Formula, Symmetry, Case, Functional, Remark, Result
KFeO3, R3, -, DFT-r2SCAN, without LO-TO splitting, ω_max(Γ) 676 1/cm
C14H10N4O6Zn, P-1, -, r²SCAN+rVV10, -, energy above the hull (EAH) 226 meV atom⁻¹; cohesion energy 5.20 eV atom⁻¹; ρ 1.85 g cm⁻³
hexagonal HfCu3(30-31), P6_3/mmc, -, DFT-r2SCAN, -, γ_surf 1.77 J m-2
hexagonal YCo3Zn2, P6/mmm, -, DFT-r2SCAN, -, hyperbolic window width 0.00 eV; mean interband ε″ (800–2500 nm) 38
HfNCl on GaS, -, -, HSE06 with r²SCAN's spin-orbit shift, -, theoretical band gap E_g of GaS 3.297 eV; theoretical band gap E_g of HfNCl 3.373 eV
monoclinic Cu2VO3(PO4), Cm, -, r²SCAN+U, -, θ_CW -15 K
cubic Cu3MoO6, Pa-3, temperature: 300, r²SCAN+U, without scattering by spins, "lattice thermal conductivity along the most conductive direction at 300 K (BTE, r2SCAN+U) 1.63 W/mK; directionally averaged isotopically pure lattice thermal conductivity κ_lat at 300 K from the Boltzmann transport equation with r²SCAN+U 1.64 W/mK; BTE-calculated LTC along the a axis at 300 K using r2SCAN+U 1.63 W/mK; b-axis lattice thermal conductivity κ_l at T = 300 K from Boltzmann transport theory at the r²SCAN+U level 1.63 W/mK; κ_L along c at 300 K (r2SCAN+U, phonon BTE) 1.63 W/mK"
Ag2Mn3V3O12, C2/c, "(010) surface, ending in Ag3O2 (out of Ag4O4) over 2 O", DFT-r2SCAN, -, work function 4.13 eV
rhombohedral BaSrBiSbO6, R3, -, DFT-r2SCAN, -, volume per atom 15.3 Å^3/atom
monoclinic BaFe2Nb2(PO4)6, P2_1/c, -, r²SCAN+U, -, highest spin moment in any atom-centred sphere 4.07 μB; average spin splitting in the highest 1 eV of occupied states 0.012 eV; average spin splitting within 1 eV above the conduction band minimum 0.006 eV; energy difference E_non-AM − E_AM between the most stable non-altermagnetic and altermagnetic orders 0.0 meV per magnetic atom
tetragonal Co4Rh, I4/m, -, DFT-r2SCAN, -, maximum local moment m_max 2.05 μB; volume magnetization μ_0M 1.72 T; magnitude of the spin polarisation of the Fermi-level density of states 63 %; energetic preference for ferromagnetism over the lowest-lying alternative ordering 242 meV per magnetic atom
orthorhombic ZrOsSi, Pnma, -, DFT-r2SCAN, -, incompressibility 215 GPa
"Ga2AsP(100) [zincblende (110)] on top of Si3Ge(112) [diamond structure (110)], lattice match 2", -, -, r²SCAN+rVV10 with HSE06 band edges, not checked against measurements, band offset VBM(Ga2AsP) − VBM(Si3Ge) -0.29 eV; band offset CBM(Ga2AsP) − CBM(Si3Ge) 0.65 eV
rhombohedral YUO4, R-3m, -, r²SCAN+U, -, effective mass of holes in the a–b plane 4.0 m0
hexagonal Sc6WBi2, P-62m, -, DFT-r2SCAN, -, reflectivity at 450 nm 47 %; reflectivity at 550 nm 43 %; reflectivity at 633 nm 56 %; reflectivity at 650 nm 57 %
LiCu2O3, Immm, -, r²SCAN+U+rVV10, -, incompressibility 159 GPa